Simulation summary

antiperovskite Cr3PtN
functional: RPA@r2SCAN
remark: not the ground state; doubtful
formation energy: -0.38 eV per atom

Sn3Bi (Immm, No. 71)
functional: r2SCAN+rVV10
states at Fermi level with spin-orbit coupling: 0.46 per eV per atom

HfTi2ZrO8 (Imm2, No. 44)
functional: hybrid DFT (HSE06)
volume: 11.4 Å³ per atom

Mn8AlSi7N16 (I-4, No. 82)
functional: DFT (r2SCAN)
net magnetic moment: 0.01 μB per atom

Mo5Ga (P-3m1, No. 164), (11-20) slab
functional: the study of adsorption in HSE06 (starting from r2SCAN's structures)
adsorption energy of H by HSE06: -1.03 eV
adsorption energy of N by HSE06: -2.48 eV
adsorption energy of H less that of N by HSE06: 1.44 eV

ScPt3Zn2 (P4/mmm, No. 123)
functional: DFT (r2SCAN)
permittivity at 633 nm (ε1): -8.3
permittivity at 633 nm (ε2): 23

InTaO4(110)/GdAlO3(100) junction
functional: r2SCAN+rVV10
work of separation: 1.71 J/m²
shortest distance across: 2.14 Å
interface dipole: 0.95 eV

Y2AsO2 (I4/mmm, No. 139)
functional: DFT (r2SCAN)
lowest optical phonon at the zone centre (negative if imaginary): 66.39 cm⁻¹

Ca8PdGa2 (C2/m)
functional: DFT (r2SCAN)
interband ε2 (0.5 eV): 46
interband ε2 (0.75 eV): 40
interband ε2 (1 eV): 35
interband ε2 (1.25 eV): 24
interband ε2 (1.5 eV): 19
interband ε2 (2 eV): 12

Na4MgU3N8 (R-3m, No. 166)
functional: DFT (r2SCAN)
energy above hull: 0.0 meV/atom
cohesive energy: 4.90 eV/atom
density: 6.92 g/cm³
formation energy with spin-orbit coupling: -1.151 eV/atom

Y5Pt6 (Cmmm, No. 65)
functional: DFT (r2SCAN)
electrons per atom (filled shells, Y 4d): 1.9
band centre from the Fermi level (filled shells, Y 4d): -2.87 eV
electrons per atom (filled shells, Pt 5d): 9.0
band centre from the Fermi level (filled shells, Pt 5d): -3.42 eV

In2Al2P3As (Cmm2, No. 35)
functional: PET-OMat-S+D3(BJ) (machine-learned potential)
volume: 23.3 Å³ per atom

AgBrF3 (P1, No. 1)
functional: r2SCAN+rVV10
electron mass (at 3° from [1−10]): 0.81 m_e
electron mass (at 8° from c): 12 m_e

Sb2Te (P-3m1)
functional: r2SCAN+rVV10
formation energy: 0.02 eV per atom

CsLiWO4 (I-4)
functional: G0W0+BSE
binding energy of the lowest direct exciton: 2.549 eV
energy of the lowest bright exciton: 4.655 eV
refractive index at 589 nm with excitons: 1.662

Ca2Pd3Bi (R-3m, No. 166)
functional: DFT (r2SCAN)
unscreened plasma energy of free electrons: 4.71 eV
least unscreened plasma energy over polarisations: 3.85 eV
lowest plasmon: 9.49 eV
plasmonic quality −ε1/ε2 at 633 nm: 0.66
sunlight absorbed by an opaque piece: 35 %
daylight through a 10 nm film: 39 %

FeMo3S4 (P-1), at 300 K
functional: DFT (r2SCAN)
median free path (heat carriers): 18 nm
median speed (heat carriers): 3.0 km/s
median lifetime (heat carriers): 6.0 ps

AgCu2PSe4 (I-42m), (001) surface, ending in half a plane of Cu over 2 Se
functional: DFT (r2SCAN)
tensile surface stress averaged over directions: 0.2 N/m

Sr3CuIrO6 (C2/c, No. 15), neutral Va_O, site 8f at 0.06 0.34 0.04, O-rich
functional: DFT (r2SCAN)
formation energy: 3.59 eV

Tm3Ir3Ga8 (Immm, No. 71)
functional: DFT (r2SCAN)
elastic constant (C44): 60.9 GPa
elastic constant (C55): 81.4 GPa
elastic constant (C66): 49.1 GPa

La3NiSn (P63/mmc, No. 194)
functional: DFT (r2SCAN)
states at the Fermi level per eV per atom of its element (La 5d): 1.29
states at the Fermi level per eV per atom of its element (La 4f): 0.17
states at the Fermi level per eV per atom of its element (Ni 3d): 0.68
states at the Fermi level per eV per atom of its element (Sn 5s): 0.046
states at the Fermi level per eV per atom of its element (Sn 5p): 0.38

Pb2(BO3)Br (P321), Bi on Pb's site
functional: r2SCAN with HSE06 band edges
remark: further charges may be stable
transition level above valence band (+1/-1): 3.18 eV
transition level below conduction band (+1/-1): 1.10 eV

Ti2CoSi2 (P4/mbm, No. 127)
functional: DFT (r2SCAN)
log moment slope with log volume: 11.0
hydrostatic bulk modulus: 177 GPa

AgCoTe4 (C2/m), (100) surface, ending in Te over Te and AgCo
functional: r2SCAN+rVV10
work function: 5.09 eV